Formula	Space group	System	Theory	Remark	Result
tetragonal BaAuSiGe2	I4mm	-	PBEsol	-	cell volume per atom 21.2 Å³ per atom
ScP5	P21/m	at 300 K	r2SCAN	-	median mean free path of heat carriers 39 nm; median heat-carrier speed 3.6 km/s; median lifetime of heat-carrying phonons 11 ps
tetragonal LaFeSn	P4/nmm	-	r2SCAN	-	formation enthalpy -0.38 eV/atom
cubic EuAmZrTiO6	F-43m	-	r2SCAN+U	-	absorptive part of the interband relative permittivity at 3 eV 2.6; absorptive part of the interband relative permittivity at 5 eV 4.4
trigonal Bi2Te3	P-3m1	electron carriers	r2SCAN with spin–orbit coupling	The undoped crystal's own electrons and holes change the coefficient by 10 μV/K or more up to 10¹⁸ per cm³ at 300 K, up to 10¹⁹ at 600 K and up to 10²⁰ at 900 K, and the second set's often at heavier doping and lower temperature too. Those values hang on the gap, and on giving electrons and holes the same relaxation time. r2SCAN usually makes a gap too narrow. HSE06 gives these bands a gap of 0.11 eV	peak τ-scaled power factor σS²/τ at room temperature 4.2 ×10¹⁰ W/(m K² s); peak τ-scaled power factor σS²/τ at 600 K 6.6 ×10¹⁰ W/(m K² s); peak τ-scaled power factor σS²/τ at 900 K 10 ×10¹⁰ W/(m K² s)
BaMg4Ag2Au	R-3m	-	r2SCAN	-	μ0M 0.025 T; spin polarization P at the Fermi energy 11 %
Ca(N3)2	Fddd	electrons	HSE06 with spin–orbit coupling	-	thermoelectric power at 900 K and a carrier density of 1e+18 cm⁻³ -653 μV/K; thermoelectric power at 900 K and a carrier density of 1e+19 cm⁻³ -455 μV/K; thermoelectric power at 900 K and a carrier density of 1e+20 cm⁻³ -265 μV/K; thermoelectric power at 900 K and a carrier density of 1e+21 cm⁻³ -120 μV/K
tetragonal Cs2TiI5Br	I4mm	-	r2SCAN with spin–orbit coupling	-	spin-splitting energy ΔE (VB) 0.00 meV; k-linear spin-splitting coefficient of the valence band 0.06 eV Å; conduction-band spin splitting 0.00 meV
orthorhombic YVS3	Pnma	-	HSE06	-	theoretical band-gap energy 1.11 eV
orthorhombic Co4NiPt	Pmmm	-	r2SCAN	-	average imaginary part of the interband relative permittivity (800–2500 nm) 51
HgIn2NpBr6	R3	-	r2SCAN+rVV10	-	nearest-neighbour Np–Br distance 2.76 angstrom; nearest-neighbour In–Br distance 3.17 angstrom; nearest-neighbour Hg–In distance 3.33 angstrom
cubic Ba2ZrNbO6	Fm-3m	-	r2SCAN	-	intrinsic resistivity at 300 K 17.0 uOhm cm